{"compound": "WTaAs3 (001)", "space_group": "#12", "system": "8.0 Å thick film", "method": "DFT (r2SCAN)", "workfunction [eV]": 4.61}